Simulation summary

Formula	Symmetry	Functional	Result
CaPt2Ge3	C2/m	r2SCAN meta-GGA	energy above hull 111 meV/atom; cohesive energy 4.78 eV/atom; states at Fermi level 0.32 per eV per atom; unenhanced Sommerfeld coefficient 4.56 mJ/(mol K²); density 9.60 g/cm³; formation energy with spin-orbit coupling -0.577 eV/atom
monoclinic As4 Ni2 Pt2 Zr3	Pm, #6	r2SCAN meta-GGA	energy above hull 78 meV/atom; cohesive energy 5.38 eV/atom; states at Fermi level 0.26 per eV per atom; unenhanced Sommerfeld coefficient 6.6 mJ/(mol K²); density 9.48 g/cm³; formation energy with spin-orbit coupling -0.890 eV/atom
orthorhombic Mo1 Nb2 W1	Pmmm, #47	PET-OMAD-S (machine-learned potential)	lowest optical phonon at the zone centre (negative if imaginary) 149.9 cm⁻¹; mean linear thermal expansion coefficient at 300 K 6.000 10⁻⁶/K; mean Grüneisen parameter at 300 K 1.583; heat capacity at constant pressure at 300 K 94.96 J/(mol K); entropy at 298.15 K 128.24 J/(mol K)
tetragonal La8 Rh5 Ru1	I-4, #82	r2SCAN meta-GGA	energy above hull 22 meV/atom; cohesive energy 5.28 eV/atom; states at Fermi level 0.49 per eV per atom; unenhanced Sommerfeld coefficient 16.1 mJ/(mol K²); density 7.93 g/cm³
rhombohedral Bi1 F1 Mg16 O31 Si7	R3m, #160	r2SCAN, harmonic, at constant volume	harmonic heat capacity at 298 K by r2SCAN 941 J/(mol K)
D019 MoRh3	P63/mmc	r2SCAN meta-GGA	vibrational entropy (50 K) 6.0 J/(mol K); vibrational entropy (100 K) 32.4 J/(mol K); vibrational entropy (200 K) 84.0 J/(mol K); vibrational entropy (298 K) 120.0 J/(mol K); vibrational entropy (600 K) 187.6 J/(mol K); vibrational entropy (1000 K) 238.0 J/(mol K)
monoclinic Ba1 S6 Sn3	P21/m, #11	r2SCAN+rVV10	isochoric heat capacity (50 K) 76 J/(mol K); isochoric heat capacity (100 K) 152 J/(mol K); isochoric heat capacity (200 K) 214 J/(mol K); isochoric heat capacity (298 K) 232 J/(mol K); isochoric heat capacity (600 K) 245 J/(mol K); isochoric heat capacity (1000 K) 248 J/(mol K)
tetragonal Al2 Co1 Ir2 Ni1 Ti2	P-4m2, #115	r2SCAN meta-GGA	energy above hull 0.0 meV/atom; cohesive energy 5.90 eV/atom; states at Fermi level 0.45 per eV per atom; unenhanced Sommerfeld coefficient 8.56 mJ/(mol K²); density 10.03 g/cm³; cohesive energy with spin-orbit coupling 5.69 eV/atom